Formula	Case	Method	Median free path (heat carriers) [nm]	Median speed (heat carriers) [km/s]	Median lifetime (heat carriers) [ps]
3R-WSe2	T/K = 600	r2SCAN+rVV10	63	2.6	21